[DFT-r2SCAN] PtGe4 (space group Ccce): energy above the hull (EAH) = 163 meV/atom, crystal binding energy relative to isolated atoms = 4.28 eV atom⁻¹, electronic DOS g(E_F) = 0.16 per eV per atom, unrenormalised electronic heat capacity coefficient = 1.90 mJ/(mol K²), crystal density = 9.07 g cm⁻³, formation energy E_f calculated with spin–orbit coupling (SOC) = -0.037 eV atom⁻¹